Calculations on monoclinic SrB2S4 in P2_1/c with r2SCAN yield a 2p orbital population per B atom (occupied states) of 2.3, a 3p orbital population per S atom (occupied states) of 4.6 and an occupied S 3p band center relative to the valence band maximum of -2.79 eV.
Calculations on hexagonal Laves phase Al2Hf with r2SCAN (remark: metallic, and in good metals electrons carry most of the heat) yield a B/G of 1.27, a longitudinal wave speed cL of 5.91 km s⁻¹, a transverse sound velocity of 3.66 km s⁻¹, an average speed of sound of 4.04 km s⁻¹, a Debye temperature TD of 467 K and a lower limit of lattice thermal conductivity of 1.1 W m⁻¹ K⁻¹.
With HSE06 with spin–orbit coupling, we obtain for monoclinic ZrCuAgTe3 in C2/m an intrinsic Seebeck coefficient along the direction of highest electrical conductivity at 300 K of 204 μV K⁻¹, an intrinsic Seebeck coefficient along the direction of highest electrical conductivity at 600 K of 43 μV K⁻¹, an intrinsic Seebeck coefficient along the direction of highest electrical conductivity at 900 K of 7 μV K⁻¹, a Seebeck coefficient α without doping (second most conductive axis, T = 300 K) of 327 μV K⁻¹, a Seebeck coefficient α without doping (second most conductive axis, T = 600 K) of 114 μV K⁻¹ and a Seebeck coefficient α without doping (second most conductive axis, T = 900 K) of 102 μV K⁻¹.
Calculations on trigonal SrMg2SbBi in P3m1 with GLLB-SC yield an effective mass of electrons of 0.32 m_0.
With r2SCAN, we obtain for the N 1s photoelectron line of monoclinic BaN2 in C2/c (reference: TiN, in space group 225) a Fermi-level-referenced binding energy (BE) of 397.63 eV, a core-level shift of 0.46 eV, an initial-state shift of 1.04 eV and a relaxation contribution to the binding energy shift of -0.58 eV.
With G₀W₀@r2SCAN, we obtain for orthorhombic Sb2Se3 in Pnma (geometry: r2SCAN-rVV10) a calculated band gap of 1.46 eV. In experiments on it, the band gap is 1.2 eV (orthorhombic).
Calculations on triclinic LiAuI4O12 in P-1 with r2SCAN with spin–orbit coupling yield a SOC-induced valence-band spin splitting of 0.00 meV, a valence-band spin-splitting strength αv of 0.00 eV Å, a SOC-induced conduction-band spin splitting of 0.00 meV and a conduction-band spin-splitting coefficient α of 0.00 eV Å.
Calculations on trigonal AlAg2O2 in P-3m1 with r2SCAN yield a mean atomic volume of 12.3 Å³/atom.
With r2SCAN+rVV10 with HSE06 band edges, we obtain for HfN(100) on CaMg2N2(0001) (remark: this method failed a lab check: a barrier's change between two metals on one substrate) a Schottky barrier height for electrons of 0.43 eV and a Schottky barrier height for holes of 2.88 eV.
With r2SCAN, we obtain for La2CuGe3 in P-6m2 a copper electric field gradient (Vzz) of 6.39 ×10²¹ V/m², a Cu quadrupolar asymmetry parameter ηQ of 0.00, an unsigned quadrupole coupling constant (QCC) of Cu of 34.0 MHz and a highest Cu NQR frequency of 17.0 MHz.
Calculations on triclinic NaCaB5O6(OH)6·5H2O in P-1 with r2SCANh yield a C33 of 67.0 GPa, a C44 of 18.3 GPa and a C66 of 13.1 GPa.
Calculations on AgGa(SO4)2 in C2/m with r2SCAN yield a S–O nearest-neighbor distance of 1.44 Å, a Ga–O nearest-neighbor distance of 1.93 Å and an Ag–O nearest-neighbor distance of 2.44 Å.
With r2SCAN+rVV10, we obtain for trigonal Nb3SBr3Cl4 in P3m1 a calculated band gap of the monolayer of 0.97 eV.
Calculations on tetragonal AgCu4Sc5 in P4/mmm with r2SCAN yield an absorption cross section per particle volume (C_abs/V) for a small sphere immersed in water, 400 to 700 nm of 27 μm²/μm³ and an absorption cross section per particle volume (C_abs/V) for a small sphere immersed in water, 700 to 1350 nm of 8.9 μm²/μm³.
With r2SCAN+D3, we obtain for forsterite (Mg2SiO4) in Pnma a calculated band gap of 5.75 eV. Experimentally, it has a band gap of 8.8 eV (forsterite, olivine, approximate).
With BEEF-vdW, we obtain for orthorhombic VZr2HfN4 in Pmmm (using the HfZr2TiN4 cell parameters) an average DOS within approximately ±0.2 eV of the Fermi level of 0.514 states/eV per atom and a largest local spin magnetic moment μ_spin of 0.000 μ_B.
Calculations on orthorhombic Sn4Zr3Sb2 in C222 with r2SCAN yield a ρ_calc of 8.04 g/cm^3, an energy above the lowest-energy combination of other phases of 20 meV/atom, an E_coh per atom of 4.40 eV/atom and a D(EF) of 0.30 per eV per atom.
With HSE06, we obtain for triclinic C16H22Ce2O14P4 in P-1 a calculated lowest direct bandgap of 3.83 eV.
With r2SCAN, we obtain for tetragonal Zn2Rh4NiHf in P4/mmm a volume scaling exponent of the magnetic moment of 0.68 and a bulk modulus under hydrostatic loading of 205 GPa.
Calculations on Ca3AlAs3 in Pnma with r2SCAN with spin–orbit coupling (remark: The undoped crystal's own electrons and holes change the coefficient by 10 μV/K or more up to 10¹⁸ per cm³ at 900 K, and the second set's often at heavier doping and lower temperature too. Those values hang on the gap, and on giving electrons and holes the same relaxation time. r2SCAN usually makes a gap too narrow. HSE06 gives these bands a gap of 1.26 eV) yield an intrinsic Seebeck coefficient at 600 K with DOS scattering of -612 μV K⁻¹ and an intrinsic Seebeck coefficient at 900 K with DOS scattering of -518 μV K⁻¹.
Calculations on orthorhombic ordered Ta0.75Nb0.25As in Pmm2 with r2SCAN yield a compression modulus of 184 GPa.
Calculations on cubic Rh4ScMg in F-43m with PBEsol yield a mean atomic volume of 15.7 Å³/atom.
With HSE06, we obtain for monoclinic AlInLi2S2Se2 in C2 (remark: without LO-TO splitting) a highest optical phonon frequency at Γ of 429 cm^-1.
Calculations on rhombohedral NbRbF6 in R-3 with r2SCAN yield an in-plane (ab) hole effective mass of 22 m_0 and an effective hole mass along the crystallographic c axis of 38 m_0.